{"compound": "Zr3Ni2Al9Si2", "space_group": "I4/mmm, no. 139", "method": "DFT (r2SCAN)", "unit cell volume [Å³]": 518.4, "number of formula units Z": 2, "volume per atom [Å³]": 16.20}
{"compound": "Zr2Al", "space_group": "I4/mcm, no. 140", "method": "mBEEF", "unit-cell volume (Z = 4) [Å³]": 249.1}
{"compound": "Ir2Si3", "space_group": "Pnma", "method": "DFT (r2SCAN)", "cell volume (40 atoms) [Å³]": 580.0, "volume per atom [Å³]": 14.50}
{"compound": "CoRuSi4", "space_group": "P4/mmm", "method": "MACE-MPA-0 (machine-learned potential)", "unit cell volume [Å³]": 83.66, "number of formula units Z": 1, "volume per atom [Å³]": 13.94}